Computed values

According to r²SCAN, CaCoIr2Ga4 (R-3m) has an energy above hull of 68 meV/atom, a cohesive energy of 4.53 eV/atom, a states at Fermi level of 0.36 per eV per atom, an unenhanced Sommerfeld coefficient of 6.88 mJ/(mol K²), a density of 9.59 g/cm³ and a formation energy with spin-orbit coupling of -0.471 eV/atom. At the r²SCAN level, CuInGa (P42/mmc) shows an energy above hull of 50 meV/atom, a cohesive energy of 3.08 eV/atom, a states at Fermi level of 0.31 per eV per atom, an unenhanced Sommerfeld coefficient of 2.19 mJ/(mol K²) and a density of 7.45 g/cm³.